Calculated properties

Ca2IrAgC (P4/mmm); HSEsol; volume of the conventional unit cell (5 atoms) 98.99 Å³
YAg (Cmcm); r²SCAN; unit-cell volume (8 atoms) 197.0 Å³